Calculated properties

We ran r2SCAN on trigonal Pd3Pt4Au2 (space group #156) and found that its net magnetic moment is 0.15 μB per atom.